Computed values

r2SCAN meta-GGA predicts that monoclinic Bi₂Sr₂O₂S₃ (C2/m) has an elastic constant C46 of 0.5 GPa. r2SCAN meta-GGA predicts that orthorhombic Pt₃CaO₆ (Cmmm) (at 600 K) has a frequency ω at which the normalized cumulative κL of 100 nm grains reaches 50% of 101 cm-1 and a frequency ω at which the normalized cumulative κL of 100 nm grains reaches 90% of 237 cm-1. r2SCAN+rVV10 predicts that tetragonal AlGaAs₂(112) [zincblende (110)] on cubic boron phosphide (110) has an ideal work of separation of 1.60 J/m2, a d_min (film–substrate) of 2.07 angstrom and an interfacial dipole energy of -1.00 eV. r2SCAN meta-GGA predicts that tetragonal Zn₅V₄ (I4/mmm) has a PDOS(EF) of vanadium 3d orbitals per eV per atom of V of 0.98 and a PDOS(EF) of zinc 3d orbitals per eV per atom of Zn of 0.012. r2SCAN+SOC predicts that monoclinic CdPb₂S₂Se (C2) has a hole effective mass (harmonic mean over directions) of 0.275 m0. PET-OMat-S (machine-learned potential) gives trigonal Mo₃Ti₃C₄ (P3m1) an enthalpy of formation of -0.32 eV atom⁻¹. r2SCAN+U gives monoclinic KCrCO₇P (P2₁) a valence-band effective DOS at 300 K of 9e+19 cm^-3, an E(VB) − E(VB−1) in the spin channel of the valence-band maximum of 0.14 eV and a splitting between the highest spin-up and highest spin-down valence states of 0.47 eV. r2SCAN meta-GGA gives hexagonal NiErP (P6₃/mmc) a mean atoms-in-molecules (AIM) charge on Er of 1.71 e, a mean atoms-in-molecules (AIM) charge on Ni of -0.48 e and a mean atoms-in-molecules (AIM) charge on P of -1.23 e. HSE06+D3 predicts that tetragonal LaTlI (P4/nmm) has a theoretical bandgap of 0.00 eV. r2SCAN+rVV10 gives triclinic NaK₂IBr₆ (P-1) an electric field gradient Vzz at K of -1.03 ×10²¹ V/m², an EFG asymmetry (K) of 0.54, a magnitude of the K quadrupole coupling constant of 1.50 MHz, a highest-frequency K NQR line of 0.783 MHz, an electric field gradient Vzz at Na of 0.75 ×10²¹ V/m² and an EFG asymmetry (Na) of 0.38. r2SCAN meta-GGA gives HfPd3 (Pm-3m) an unscreened Drude plasma energy of 2.59 eV, a lowest plasmon energy of 9.85 eV, an interband transition threshold of 0.80 eV, a solar absorptance at zero transmittance of 46 %, a luminous transmittance T_lum for a 10 nm thin film of 9 % and an average imaginary part of the interband relative permittivity (800–2500 nm) of 6.6. r2SCAN meta-GGA predicts that CrNi5Zn4 (P4/mmm) has a unit cell dimension a of 2.593 angstrom, a lattice parameter c of 16.96 angstrom, a mass per unit volume of 8.840 g/cc, a mean nearest-neighbour (NN) spacing of 2.487 angstrom and a closest atom–atom distance of 2.467 angstrom. r2SCAN+rVV10 predicts that monoclinic AuPtTe₄ (P2/m) has a hyperbolic window width ΔE of 0.00 eV, a C* value in CIELAB colour space of 3, a lightness L* of 86, a colour coordinate a* of 0.00, a colour coordinate b* of 3 and a lowest principal plasma energy of 4.34 eV. r2SCAN+rVV10 predicts that rhombohedral BaCs₂O₂ (R-3m) has a mass per unit volume of 5.30 g/cc, an energy relative to competing phases of 8 meV per atom and a cohesive energy of 3.74 eV atom⁻¹. r2SCAN+rVV10 gives orthorhombic hafnium monosilicide (210) on tetragonal copper dialuminide (101) an ideal work of separation of 2.28 J/m2, a d_min (film–substrate) of 2.37 angstrom and a Φ(HfSi) − Φ(CuAl₂) of -0.48 eV. Stillinger-Weber (force field) predicts that orthorhombic Hg₃CdS₃Te (Pmn2₁) has a volume of 27.0 Å^3/atom. r2SCAN meta-GGA predicts that cubic Fe₃Nb₃C (Fd-3m) (temperature: 300) (remark: without scattering by electrons or spins; metallic, and in good metals electrons carry most of the heat; the lattice part leaves out scattering by electrons, so may be too high) has a lattice thermal conductivity along the most conductive direction at 300 K (BTE, r2SCAN) of 16.70 W/(m·K), a Tr(κL)/3 of the isotopically pure material at 300 K (BTE, r2SCAN functional) of 17.17 W/(m·K), a κL along a at 300 K (BTE, r2SCAN) of 16.70 W/(m·K), a lattice contribution to the thermal conductivity along b at 300 K (Boltzmann transport, r2SCAN meta-GGA) of 16.70 W/(m·K) and a lattice thermal conductivity κL in the c direction at 300 K from the phonon BTE with the r2SCAN functional of 16.70 W/(m·K). HSE06 + spin-orbit coupling gives n-type conduction in orthorhombic lead(II) sulfide (Pnma) a maximum S²σ/τ at 300 K of 19 ×10¹⁰ W/(m K² s), a maximum S²σ/τ at 600 K of 52 ×10¹⁰ W/(m K² s) and a maximum S²σ/τ at 900 K of 87 ×10¹⁰ W/(m K² s). r2SCAN meta-GGA gives monoclinic Ti₅ZrC₆ (C2/m) an elastic constant C11 of 494 GPa, an elastic constant C12 of 132 GPa, an elastic constant C13 of 133 GPa, an elastic constant C22 of 495 GPa, an elastic constant C23 of 134 GPa and an elastic constant C33 of 495 GPa. Boltzmann equation in r2SCAN+rVV10 gives rhombohedral Bi₈Se₃ (R-3m) a wave-like tunneling fraction of the lattice thermal conductivity at 300 K from the Boltzmann transport equation with r2SCAN of 10.64 % and a r2SCAN Boltzmann-equation mean phonon linewidth relative to frequency at 300 K of 2.78 %. r2SCAN meta-GGA predicts that Li4Ca(BO3)2 (Pnnm) has a compression modulus of 86 GPa. r2SCAN meta-GGA predicts that hexagonal Al₃FeTi₃Si₂ (P-62m) has a net spin moment of 0.00 μB per atom. r2SCAN meta-GGA gives tetragonal CdCu₂O₄ (I4₁/amd) an enthalpy of formation of -0.80 eV atom⁻¹. r2SCAN+U gives triclinic CrMnBi₂O₆ (P1) a local magnetic moment on Mn of 3.36 Bohr magnetons and a local magnetic moment on Cr of 2.43 Bohr magnetons. r2SCAN+rVV10 predicts that monoclinic C₄H₁₀CuIN₂ (C2/m) has an in-plane electron effective mass of 0.84 m0, an electron DOS effective mass of 0.71 m0, a conduction-band effective DOS at 300 K of 1.5e+19 cm^-3, a gap to the next-higher conduction band of 1.08 eV, a hole eff. mass of 3.1 m0 and an in-plane hole effective mass of 2.1 m0. r2SCAN+rVV10 shifted to the HSE06 gap predicts that orthorhombic ScAgCaTe₃ (Cmcm) has a na(589 nm) of 3.76, a refractive index nb at 589 nm of 3.79 and a refractive index nc at 589 nm of 4.20. r2SCAN+D4 predicts that rhombohedral Hg₆CdTe₇ (R3m) (remark: doubtful: it includes the strain energy of another functional's geometry) has an enthalpy of formation of -0.23 eV atom⁻¹. r2SCAN meta-GGA predicts that cubic Co₄NbSc (F-43m) (+2% biaxial strain in the (110) plane) has a N(E) within ~0.2 eV of EF of 1.280 states/eV per atom, a strain energy Es of 11.53 meV per atom and a half-trace of the in-plane stress tensor (compression negative) of 6.966 GPa. r2SCAN meta-GGA predicts that orthorhombic SnNi₅As₂ (Immm) has a N(E) within ~0.2 eV of EF of 0.642 states/eV per atom. HSEsol predicts that thio-LISICON Li₄GeS₄ has a theoretical direct band gap of 3.60 eV. As measured, it has a band gap of 4.13 eV (orthorhombic). r2SCAN with HSE06 band edges predicts that interstitial Ga in Ga3AlP4 (P-43m) (in the growth that favours it most) (remark: further charges may be stable) has a defect formation energy with EF halfway between the VBM and CBM of 3.29 eV. r2SCAN meta-GGA gives Ca2Sb2O7 (Imma) an electron DOS effective mass of 0.35 m0, a conduction-band effective DOS at 300 K of 5.1e+18 cm^-3, a gap to the next-higher conduction band of 2.90 eV, a hole eff. mass of 2.3 m0, a m*_DOS,h of 4.0 m0 and a valence-band effective DOS at 300 K of 2e+20 cm^-3.